When monoclinic Ag₂GeO₂ in C2/c is calculated with PBEsol, the unit-cell volume is 300.6 Å³, the number of atoms in the cell is 20 and the volume per atom is 15.03 Å³. We ran HSE06 on rhombohedral Sn₂C₃Si₃ in R3m and found that its volume of the conventional unit cell (hexagonal axes, Z = 3) is 399.9 Å³. When rhombohedral Pb₆PAs₃ in R3̄m is calculated with PET-OMAD-S (machine-learned potential), the cell volume (hexagonal axes) is 971.8 Å³ and the number of atoms in the cell is 30. We ran r²SCAN on rhombohedral Sc₂AsSe in R3̄m and found that its volume of the unit cell (hexagonal axes) is 246.1 Å³ and its number of formula units Z is 3.